Simulation summary

Within PET-OMat-S (machine-learned potential), ReW3O12 (Im-3m) is found to have a cell volume of 455.1 Å³ and a number of atoms in the cell of 32.

Within DFT (PBEsol), ScRhCuAl (F-43m) is found to have a cell volume (16 atoms) of 234.3 Å³.

W2Al3Ge (P1) was studied in DFT (r2SCAN), where its cell volume equals 270.2 Å³, its number of formula units Z equals 3 and its volume per atom equals 15.01 Å³.

Within DFT (PBEsol), NbC (P6_3/mmc) is found to have a cell volume (Z = 2) of 44.63 Å³.

Within DFT (LDA), TaNbCSe2 (P3m1) is found to have a cell volume of 81.68 Å³, a number of formula units Z of 1 and a volume per atom of 16.34 Å³.

WMoSe4 (C2/m) was studied in CHGNet 0.3.0+D3(BJ) (machine-learned potential), where its cell volume equals 477.5 Å³ and its number of formula units Z equals 4.

Within WC, YCo2B2 (I4/mmm) is found to have a cell volume of 114.9 Å³ and a number of atoms in the cell of 10.

Within DFT (PBEsol), Cs2SiCl6 (Fm-3m) is found to have a cell volume of 1044 Å³ and a number of atoms in the cell of 36.

La4YAu2Bi (I4/mcm) was studied in r2SCAN+rVV10, where its cell volume equals 963.5 Å³ and its number of formula units Z equals 4.

ordered LiBa0.5Sr0.5Sb (Pmn2_1) was studied in r2SCAN+rVV10, where its cell volume (12 atoms) equals 346.7 Å³.

C8H7NO2 (P2_1) was studied in r2SCAN+D3(BJ), where its cell volume (36 atoms) equals 339.5 Å³.

Within PET-OMat-S (machine-learned potential), MnFe2Pd3Ni6 (Pmm2) is found to have a cell volume of 148.7 Å³ and a number of atoms in the cell of 12.

V2CoNi2Si4 (I4mm) was studied in MACE-MPA-0 (machine-learned potential), where its cell volume equals 245.9 Å³ and its number of atoms in the cell equals 18.

Zr4Se5S3 (Pm) was studied in rVV10, where its cell volume equals 304.5 Å³, its number of formula units Z equals 1 and its volume per atom equals 25.37 Å³.

Within DFT (PBEsol), Sc6ZnCd4Si (Amm2) is found to have a cell volume of 478.2 Å³ and a number of formula units Z of 2.

Sr2ZnNBi (P2_1/m) was studied in DFT (PBEsol), where its cell volume equals 251.2 Å³ and its number of formula units Z equals 2.

In15NbMo8O48 (Cmm2) was studied in r2SCANh, where its cell volume equals 1747 Å³ and its number of atoms in the cell equals 144.

WSeTe (P-3m1) was studied in r2SCAN+D3(BJ), where its cell volume equals 137.5 Å³, its number of atoms in the cell equals 6 and its volume per atom equals 22.92 Å³.

Within PET-MAD-S 1.6 (machine-learned potential), Mo (Im-3m) is found to have a cell volume (2 atoms) of 31.62 Å³.

Within PET-OMat-S (machine-learned potential), Hf2MnCo3 (P6_3/mmc) (remark: not the ground state) is found to have a cell volume (12 atoms) of 163.8 Å³.

Within DFT (r2SCAN), NiGa2 (I4/mmm) is found to have a cell volume (12 atoms) of 177.8 Å³.

Within DFT (PBE), KBaI3 (R-3) is found to have a cell volume (hexagonal axes) of 1618 Å³ and a number of formula units Z of 6.

AgCu11Al4 (P-4m2) was studied in EAM (force field) (remark: doubtful: it relaxed to a cell whose proportions differ from the given one's by over 8%), where its cell volume equals 218.4 Å³ and its number of formula units Z equals 1.

Sr2ScTaO6 (C2/m) was studied in SevenNet-0+D3(BJ) (machine-learned potential), where its cell volume (20 atoms) equals 264.0 Å³ and its volume per atom equals 13.20 Å³.

Pb2ZnS2Se (P3m1) was studied in PET-OMAD-S (machine-learned potential), where its cell volume (6 atoms) equals 137.4 Å³ and its volume per atom equals 22.90 Å³.

Within DFT (r2SCAN), marcasite-type OsP2 (Pnnm) is found to have a cell volume (6 atoms) of 88.71 Å³ and a volume per atom of 14.78 Å³.

Within DFT (PBEsol), orthorhombic BaCl2 (Pnma) is found to have a cell volume of 340.6 Å³ and a number of atoms in the cell of 12.

Within r2SCAN+rVV10, Ge2S3 (R-3) is found to have a cell volume (hexagonal axes, 30 atoms) of 730.2 Å³.

Within N12, D022 TaPd3 is found to have a cell volume of 120.5 Å³ and a number of formula units Z of 2.

Within DFT (r2SCAN), ZnCd3As4P4 (P1) is found to have a cell volume of 274.1 Å³ and a number of formula units Z of 1.

RuRh3Sn8 (P422) was studied in DFT (r2SCAN), where its cell volume equals 235.9 Å³ and its number of atoms in the cell equals 12.

Within r2SCAN+rVV10, SiS3 (C2) is found to have a cell volume of 4245 Å³, a number of formula units Z of 40 and a volume per atom of 26.53 Å³.